Computed values

1. AgMg2InTe4 in Pc: r2SCAN unit cell volume (16 atoms) 543.8 Å³